compound; symmetry; method; remark; result
TiRhAl2; P4/mmm, #123; PBE; -; "unit-cell volume (4 atoms) 60.35 Å³; volume per atom 15.09 Å³"
NbMoN2; P-6m2, #187; PET-OMat-S (machine-learned potential); -; unit-cell volume (8 atoms) 84.71 Å³
CsHg; P-1, #2; vdW-DF3-opt2; -; "unit-cell volume (8 atoms) 371.2 Å³; volume per atom 46.40 Å³"
HfV3Si2C6; P3m1; optB88-vdW; -; "unit-cell volume 142.2 Å³; number of atoms in the cell 12"
Hg3ZnSeTe3; Pmm2, #25; optB88-vdW; -; "unit-cell volume (8 atoms) 271.9 Å³; volume per atom 33.98 Å³"
Ca4RuO6; R-3c, #167; r2SCAN; -; "unit-cell volume (hexagonal axes, 66 atoms) 838.2 Å³; volume per atom 12.70 Å³"
Sc2WTe5; P1, #1; r2SCAN+rVV10; -; unit-cell volume (24 atoms) 681.4 Å³
Ba3Si2As4; C2/c, #15; HSE06; -; "unit-cell volume 1103 Å³; number of atoms in the cell 36; volume per atom 30.65 Å³"
RbOsCl6; C2/c; r2SCAN+rVV10; -; "unit-cell volume 824.0 Å³; number of formula units Z 4"
AuScS2; C2/m, #12; r2SCAN; -; "unit-cell volume (Z = 4) 357.6 Å³; volume per atom 22.35 Å³"
baddeleyite-type titanium dioxide; P2_1/c, #14; CHGNet 0.3.0 (machine-learned potential); -; unit-cell volume (12 atoms) 122.5 Å³
HgGe6SiSbAs; Imm2; r2SCAN; -; "unit-cell volume (20 atoms) 493.8 Å³; volume per atom 24.69 Å³"
SrAg2SiSe4; I-42m, #121; r2SCAN; -; unit-cell volume (Z = 2) 401.8 Å³
face-centered cubic palladium; -; SCAN; -; unit-cell volume (4 atoms) 59.04 Å³
Ni3Ga2Ge; Immm; r2SCAN; -; "unit-cell volume (Z = 4) 331.9 Å³; volume per atom 13.83 Å³"
Ca2YN2; P-3m1; r2SCAN; -; unit-cell volume (Z = 2) 204.1 Å³
La4Zn3; R-3, #148; PET-OMAD-S (machine-learned potential); -; "unit-cell volume (hexagonal axes) 1068 Å³; number of atoms in the cell 42"
W2MoSi6; C222, #21; PET-OMAD-S (machine-learned potential); -; "unit-cell volume 239.1 Å³; number of atoms in the cell 18; volume per atom 13.28 Å³"
WRu2; Cmcm, #63; r2SCAN+rVV10; -; "unit-cell volume 170.3 Å³; number of formula units Z 4"
iron(III) tantalate; Cmm2, #35; PBEsol; not the ground state; "unit-cell volume 402.5 Å³; number of atoms in the cell 36"
H2P2ZrO6; P-3, #147; rVV10; -; unit-cell volume (11 atoms) 139.6 Å³
NiO2; R-3m; r2SCAN+U; -; "unit-cell volume (hexagonal axes) 92.43 Å³; number of atoms in the cell 9"
cubic Laves phase ScAl2; -; PET-OMat (a learned potential that was trained on PBE), at its own relaxed structure and not DFT's; -; unit-cell volume (24 atoms) 436.8 Å³
NiGeO2; P2_1/c, #14; r2SCAN+U; -; "unit-cell volume 216.6 Å³; number of formula units Z 4"